Calculated properties

With SevenNet-0 (machine-learned potential), we obtain for NaLi5O6 (space group R32) a unit-cell volume (hexagonal axes, Z = 3) of 346.6 Å³.
With PET-MAD-S 1.6 (machine-learned potential), we obtain for BaSiF6 (space group P2/m) a unit-cell volume of 109.5 Å³ and a number of atoms in the cell of 8.
With DFT-r2SCAN, we obtain for Be3AlN3 (space group P63/mmc) a unit-cell volume (14 atoms) of 100.8 Å³.
With mBEEF, we obtain for Nb3Ru (space group Pm-3n) a unit-cell volume (Z = 2) of 133.0 Å³.
With r2SCAN+rVV10, we obtain for AgCd2GaSe4 (space group Cm) a unit-cell volume (Z = 2) of 423.2 Å³.
Calculations on α-Ti (space group P63/mmc) with DFT-PBE yield a unit-cell volume (2 atoms) of 34.77 Å³.
Calculations on LiNi(PO4)F (space group P-1) with DFT-r2SCAN yield a unit-cell volume (Z = 2) of 161.9 Å³ and a volume per atom of 10.12 Å³.
With MACE-MPA-0 (machine-learned potential), we obtain for WCoPt2 (space group I4/mmm) a unit-cell volume of 115.6 Å³, a number of formula units Z of 2 and a volume per atom of 14.45 Å³.
With DFT-r2SCAN, we obtain for Y2Pd3Si2 (space group C2/m) a unit-cell volume of 253.1 Å³ and a number of formula units Z of 2.
Calculations on chlorargyrite (silver chloride) with DFT-r2SCAN yield a unit-cell volume of 170.2 Å³ and a number of atoms in the cell of 8.
Calculations on CoFe6 (space group R-3m) with MACE-MPA-0 (machine-learned potential) yield a unit-cell volume (hexagonal axes, Z = 3) of 247.3 Å³ and a volume per atom of 11.78 Å³.
With SevenNet-0 (machine-learned potential), we obtain for TaRh2B4 (space group Immm) (remark: doubtful: it relaxed to a cell whose proportions differ from the given one's by over 8%) a unit-cell volume of 136.8 Å³ and a number of atoms in the cell of 14.